First-principles data

Calculations on Ti5Fe (space group #123) with HSE12s yield a unit cell volume of 94.57 Å³ and a number of formula units Z of 1.
Calculations on cubic hafnia with DFT-LDA yield a unit cell volume of 124.2 Å³ and a number of formula units Z of 4.
Calculations on CsRb3I2Br2 (space group #139) with DFT-LDA yield a unit cell volume (16 atoms) of 694.3 Å³ and a volume per atom of 43.40 Å³.
Calculations on KNO2 (space group Imm2) with SevenNet-0 (machine-learned potential) yield a unit cell volume of 157.1 Å³, a number of formula units Z of 2 and a volume per atom of 19.63 Å³.
Calculations on CaYReH6 (space group #216) with r2SCAN meta-GGA yield a unit cell volume (Z = 4) of 368.3 Å³.
With DFT (PBE), we obtain for cubic cobalt hexafluorozirconate a unit cell volume (32 atoms) of 537.6 Å³.
Calculations on SbRhF6 (space group R-3) with DFT (PBEsol) yield a unit cell volume (hexagonal axes, 24 atoms) of 355.2 Å³.
Calculations on YbGa2 (space group Fd-3m) with r2SCAN meta-GGA yield a unit cell volume of 464.6 Å³ and a number of formula units Z of 8.
Calculations on Al3BN2P2 (space group #156) with TM yield a unit cell volume (Z = 1) of 103.7 Å³.
With r2SCAN meta-GGA, we obtain for InY2AlN4 (space group P-4m2) a unit cell volume of 119.4 Å³, a number of formula units Z of 1 and a volume per atom of 14.92 Å³.
With vdW-DF-cx, we obtain for HfTaSnSe6 (space group #156) a unit cell volume of 213.9 Å³ and a number of atoms in the cell of 9.
With DFT-LDA, we obtain for BaSO3 (space group P21/m) a unit cell volume of 150.5 Å³ and a number of formula units Z of 2.